According to r2SCAN+rVV10, SnBi (P6_3/mmc) has a volume of the conventional unit cell (Z = 4) of 297.9 Å³ and a volume per atom of 37.24 Å³. According to DFT-PBE, Ba2SrAl3Ge3H3 (R3) has a volume of the conventional unit cell (hexagonal axes, 36 atoms) of 761.1 Å³. At the DFT (r2SCAN) level, stannite Cu2ZnGeS4 (I-42m) shows a volume of the conventional unit cell (16 atoms) of 296.3 Å³. According to optB88-vdW, graphite (C) (P6_3/mmc) has a volume of the conventional unit cell (4 atoms) of 34.88 Å³. According to DFT (r2SCAN), RbBaTiTaO6 (R3m) has a volume of the conventional unit cell (hexagonal axes, 30 atoms) of 396.0 Å³. At the r2SCAN+U level, CaLaCoO4 (Cmmm) shows a volume of the conventional unit cell of 339.4 Å³ and a number of formula units Z of 4. According to DFT (LDA), RbMgSb (P4/nmm) has a volume of the conventional unit cell of 191.1 Å³ and a number of atoms in the cell of 6. At the r2SCAN+rVV10 level, Mg(OH)F (Pnma) shows a volume of the conventional unit cell of 141.6 Å³ and a number of formula units Z of 4. According to rev-vdW-DF2, KTlO (C2/m) has a volume of the conventional unit cell (12 atoms) of 280.8 Å³. According to PET-OMat-S (machine-learned potential), TaNi4 (R-3m) has a volume of the conventional unit cell (hexagonal axes) of 188.3 Å³ and a number of formula units Z of 3. According to DFT (r2SCAN), 1T-PdSe2 (P-3m1) has a volume of the conventional unit cell of 61.53 Å³ and a number of atoms in the cell of 3. At the DFT-PBEsol level, LaAsO4 (I4_1/a) shows a volume of the conventional unit cell (24 atoms) of 315.1 Å³. According to DFT (r2SCAN), Fe3Co2Ga3 (R3m) has a volume of the conventional unit cell (hexagonal axes, 24 atoms) of 290.6 Å³ and a volume per atom of 12.11 Å³. At the DFT-PBEsol level, Mg2AlIn3O8 (R-3m) shows a volume of the conventional unit cell (hexagonal axes) of 503.9 Å³ and a number of formula units Z of 3. At the MS1 level, RbScTe2 (R-3m) shows a volume of the conventional unit cell (hexagonal axes) of 421.8 Å³, a number of atoms in the cell of 12 and a volume per atom of 35.15 Å³. At the r2SCAN+U+rVV10 level, FeTiSnO6 (Cm) shows a volume of the conventional unit cell of 890.6 Å³ and a number of atoms in the cell of 72. At the DFT (LDA) level, Ga6PNAs4 (Cm) shows a volume of the conventional unit cell (24 atoms) of 477.4 Å³. At the DFT (r2SCAN) level, TiPtCu2 (P4/mmm) shows a volume of the conventional unit cell (4 atoms) of 54.66 Å³. According to SevenNet-l3i5 (machine-learned potential), EuSnF7 (P2_1) has a volume of the conventional unit cell (Z = 2) of 294.1 Å³. According to PET-MAD-S 1.6+D3(BJ) (machine-learned potential), ordered Ta0.5Nb0.5N (Imm2) has a volume of the conventional unit cell (8 atoms) of 85.82 Å³. At the DFT (r2SCAN) level, La2IrB10 (Pbam) shows a volume of the conventional unit cell (Z = 2) of 283.1 Å³. At the DFT-PBEsol level, Mg3ErTe4 (Cmmm) shows a volume of the conventional unit cell of 434.8 Å³ and a number of atoms in the cell of 16. At the OFR2 level, antiperovskite Ca3SnO (Pm-3m) shows a volume of the conventional unit cell (5 atoms) of 109.4 Å³. At the r2SCAN+rVV10 level, CsNbSe3 (P63mc) shows a volume of the conventional unit cell (10 atoms) of 303.0 Å³ and a volume per atom of 30.30 Å³.